Task: estimate the PET-OMAD-S+D3(BJ) (machine-learned potential) result for CH7N7O4 [Pc].
Answer: conventional cell volume (38 atoms) 337.1 Å³